Simulation summary

Crystal, Space group, Functional, Remark, Excess enthalpy over a mechanical mixture of R-3m CBiO₃ and R-3m CSbO₃ [meV atom⁻¹]
C2BiSbO6, R3m, rVV10, doubtful: the cell and its end members may not have kept one structure, 0.288